Simulation summary

Calculations on SnSrCu$_2$Se$_4$ [I-42m] (P = 6 GPa) with MS1 yield a cell volume per atom of 22.3 Å³ per atom.
With PBEsol, we obtain for AuNiAg$_2$ [P4/mmm] (P = 4.5 GPa) a cell volume per atom of 14.7 Å³ per atom.
With r²SCAN, we obtain for BeNaKH$_4$ [P6$_3$] a cell volume per atom of 14.0 Å³ per atom.
Calculations on Eu$_2$SiSe$_4$ [P2$_1$/m] with r²SCAN+rVV10 yield a cell volume per atom of 26.4 Å³ per atom.